Calculated properties

r2SCAN gives Fr$_{2}$AgCuF$_{6}$ (francium silver copper fluoride) (I4/mmm) a formation energy relative to the convex hull of 0.0 meV atom⁻¹, a crystal density of 7.12 g/cm3 and a formation energy with SOC of -2.185 eV atom⁻¹.